When HfPbSi2O8 [I-4m2] is calculated with DFT (PBEsol), the conduction-band effective mass is 0.35 m0.
When BiTa3(PO4)6 [R3] is calculated with r2SCAN meta-GGA, the Bader volume averaged over Bi sites is 17.4 Å3, the Bader volume averaged over Ta sites is 9.0 Å3, the Bader volume averaged over P sites is 2.8 Å3 and the Bader volume averaged over O sites is 16.7 Å3.
When the (101) facet of YB2C2 [P4/mbm] (outermost layer a half layer of Y, subsurface BC) is calculated with r2SCAN meta-GGA, the mean of the two principal surface stresses (tension positive) is 1.6 N/m.
We ran r2SCAN meta-GGA on ZrNi4B [P6/mmm] and found that its N(E_F) is 0.51 per eV per atom.
When Ti4AlAsN2 [P-6m2] is calculated with r2SCAN meta-GGA (remark: metallic, and in good metals electrons carry most of the heat), the κ_el at 300 K from the Wiedemann–Franz relation is 19 W m⁻¹ K⁻¹, the Pugh ratio (K/G) is 1.50, the longitudinal sound velocity v_L is 7.94 km/s, the transverse wave speed c_T is 4.72 km/s, the Debye sound velocity v_D is 5.22 km/s, the Debye temperature is 662 K and the lower limit of lattice thermal conductivity is 1.7 W m⁻¹ K⁻¹.
When Hf2NiC [Cmcm] is calculated with r2SCAN meta-GGA, the Bader volume averaged over Hf sites is 12.9 Å3, the Bader volume averaged over Ni sites is 17.0 Å3 and the Bader volume averaged over C sites is 14.7 Å3.
When Zn2AlPN4 [I-4] is calculated with RPA@r2SCAN (remark: doubtful: it includes the strain energy of another functional's geometry), the ΔH_f is -0.8 eV/atom.
When RhPdP [P4/nmm] is calculated with r2SCAN meta-GGA, the intraband plasma frequency is 2.97 eV, the rms Fermi velocity ⟨v_F²⟩^(1/2) is 5.25 ×10⁵ m/s, the bulk resistivity × electron mean free path is 32.1 ×10⁻¹⁶ Ω m², the minimum plasma energy ħω_p is 2.96 eV, the Drude plasma energy (maximum over directions) is 2.97 eV and the resistivity × MFP along the best axis is 29.9 ×10⁻¹⁶ Ω m².
We ran DFT-LDA on Ge5SnSe4Te2 [Pmm2] and found that its density of states within about 0.4 eV of the Fermi energy is 0.320 states/eV per atom.
When ZnAl4 [I4/m] is calculated with r2SCAN meta-GGA, the zinc 3d occupation number per atom is 9.9, the occupied Zn 3d band center relative to the Fermi level is -7.92 eV, the aluminum 3p occupation number per atom is 2.3 and the occupied Al 3p band center relative to the Fermi level is -4.50 eV.
When MnIn4ON4 [Cmc21] is calculated with r2SCAN+rVV10, the compression modulus is 137 GPa.
We ran SG4 on Zn5S2Se2Te [R3m] and found that its ΔH_f is -0.6 eV/atom.
When Cr4SnS8 [F-43m] is calculated with r2SCAN meta-GGA (remark: without scattering by spins), the BTE-calculated LTC along the a axis at 300 K using r2SCAN is 14.37 W m⁻¹ K⁻¹, the component of the lattice thermal conductivity tensor along b at 300 K (DFT-r2SCAN, BTE) is 14.37 W m⁻¹ K⁻¹, the c-axis lattice thermal conductivity at 300 K from the Boltzmann transport equation with r2SCAN is 14.37 W m⁻¹ K⁻¹, the direction-averaged phonon thermal conductivity of the isotopically pure crystal at 300 K from the Boltzmann transport equation with r2SCAN is 14.68 W m⁻¹ K⁻¹ and the κ_L along the highest-κ direction at 300 K (r2SCAN, BTE) is 14.37 W m⁻¹ K⁻¹.
When wurtzite indium monoantimonide (-4.5% biaxial strain in the (0001) plane) is calculated with PET-OMAD-S (machine-learned potential), the lowest optical-branch frequency at the BZ center (negative for an imaginary mode) is 27.46 cm⁻¹, the lattice thermal conductivity (κ_xx + κ_yy + κ_zz)/3 at 300 K is 4.975 W m⁻¹ K⁻¹, the phonon thermal conductivity perpendicular to the c-axis at 300 K is 4.260 W m⁻¹ K⁻¹, the lattice contribution to the c-axis thermal conductivity at 300 K is 6.406 W m⁻¹ K⁻¹ and the average κ_L at 300 K (isotopically pure) is 4.988 W m⁻¹ K⁻¹. Experimentally, unstrained InSb (F-43m) has a thermal conductivity of 0.18 W/(cm K) (300 K).
When C18H8N2 [P21/c] is calculated with r2SCAN+rVV10, the elastic shear modulus is 5.6 GPa, the modulus of elasticity is 14.5 GPa, the transverse contraction ratio is 0.29, the theoretical density is 1.35 g/cc, the bulk modulus under hydrostatic loading is 10.3 GPa and the universal anisotropy is 10.
When La3Ag4Au2 [C2/m] is calculated with r2SCAN meta-GGA (remark: metallic, and in good metals electrons carry most of the heat), the Pugh ratio (K/G) is 4.16, the longitudinal sound velocity v_L is 3.05 km/s, the transverse wave speed c_T is 1.30 km/s, the Debye sound velocity v_D is 1.47 km/s, the Debye temperature is 151 K and the lower limit of lattice thermal conductivity is 0.37 W m⁻¹ K⁻¹.
When the ZrO2(101) (P42/nmc)/HfGeO4(112) (I41/a) interface, coincidence cell 2 is calculated with r2SCAN+rVV10, the separation work is 2.91 J/m^2, the minimum interfacial distance is 1.81 Å and the interface dipole is -0.378 eV.
When LaLu3O6 [Pmn21] is calculated with DFT (PBEsol), the ε(0) is 26.
When a configurationally random alloy of (In0.75Sc0.25)2O3 [Ia-3] is calculated with r2SCAN meta-GGA, the alloy mixing energy E_mix is 18.8 meV/atom, the Ω (regular solution model) is 0.251 eV per shared site, the theoretical density is 6.29 g/cc and the departure of the cell volume from Vegard's law (positive if larger) is 0.2 %.
When TaPo2Cl6 [P-1] is calculated with r2SCAN+rVV10, the energy above hull (E_hull) is 2 meV/atom, the atomization energy per atom is 3.58 eV/atom, the theoretical density is 5.21 g/cc and the energy of formation including the spin-orbit interaction is -1.249 eV/atom.
When KCaClBr2 [Cmcm] is calculated with r2SCAN meta-GGA, the average ε_∞ is 2.797 and the isotropically averaged refractive index n(λ → ∞) is 1.673.
We ran r2SCAN+rVV10 on P6/mmm YGa2(10-11) on P63/mmc AlTi4N3(0001) and found that its separation work is 3.32 J/m^2, its minimum interfacial distance is 2.56 Å and its work function difference (film minus the substrate) is -0.724 eV.
We ran r2SCAN meta-GGA on Ba2Zn3Ga5 [Ibam] and found that its closest Zn–Ga contact distance is 2.63 Å, its closest Ga–Ga contact distance is 2.64 Å and its closest Ba–Ga contact distance is 3.43 Å.
When CrAs2 [Pnn2] (at 2.5 GPa) is calculated with DFT (PBEsol), the largest local magnetic moment (spin contribution) is 1.998 Bohr magnetons.